At the PBEsol level, NbRu<sub>2</sub>Fe [P4/mmm] shows a cell volume V (4 atoms) of 56.67 Å³.

According to MACE-MPA-0 (machine-learned potential), KCaZrNbO6 [F-43m] has a volume of the conventional unit cell (Z = 4) of 555.0 Å³.

At the HISS level, Zr<sub>2</sub>TiGaC [Cmcm] shows a unit cell volume of 329.2 Å³ and a number of atoms in the cell of 20.

At the HSE06 level, WRu<sub>2</sub>Ge [P4/mmm] shows a conventional cell volume (4 atoms) of 55.47 Å³.

According to PBEsol+D3, CuC<sub>2</sub>NH<sub>2</sub>Br [P-1] has a volume of the conventional unit cell (Z = 2) of 177.6 Å³ and a volume per atom of 12.69 Å³.

According to r²SCAN, Na4Sr(CN2)3 [Im-3m] has a unit cell volume (28 atoms) of 406.6 Å³.

According to PET-MAD-S 1.6+D3(BJ) (machine-learned potential), HT-lithium cobalt oxide has a unit cell volume (hexagonal axes, 12 atoms) of 94.47 Å³.

According to r²SCAN, Rh2TiGa [I4/mmm] has a unit cell volume of 112.2 Å³ and a number of formula units Z of 2.

According to PBEsol, antiperovskite Co<sub>3</sub>MgC has a unit-cell volume of 51.80 Å³ and a number of formula units Z of 1.

According to PBEsol, Li<sub>2</sub>MnTa<sub>3</sub>O<sub>8</sub> [R3m] has a volume of the unit cell (hexagonal axes) of 474.8 Å³ and a number of atoms in the cell of 42.

At the r2SCAN+rVV10 level, Mg<sub>2</sub>HfB<sub>6</sub> [P6/mmm] shows a unit cell volume of 87.48 Å³ and a number of formula units Z of 1.

According to r²SCAN, La3Ga4 [Immm] has a cell volume (Z = 2) of 368.6 Å³.